Calculated properties

Calculations on TiMoC (Cm) with HSEsol yield a calculated band gap of 0.0 eV.
Calculations on Si2H4O2SSe (Pc) (on the lattice of Ge2H4O2SSe) with HSE yield a calculated band gap of 4.3 eV.
Calculations on BaSn2 (P63/mmc) with HSEsol+SOC yield a calculated band gap of 0.0 eV.
Calculations on Ti₂TaNbNi₂Si₁₀ (#139) with GGA-PBEsol yield a calculated band gap of 0.0 eV.